Simulation summary

orthorhombic BeHfIr in Pnma was studied in DFT (PBE), where its net magnetic moment equals 0.00 μB/formula unit.
K4HgMo3O12 in C2/c was studied in DFT (r2SCAN), where its net magnetic moment equals 0.00 μB/formula unit.
Within DFT (PBEsol), rhombohedral N2NbTi in R-3m is found to have a net magnetic moment of 0.00 μB/formula unit.
Within r²SCAN+D4, rhombohedral bismuth orthoborate in R-3c is found to have a net magnetic moment of 0.00 μB/formula unit.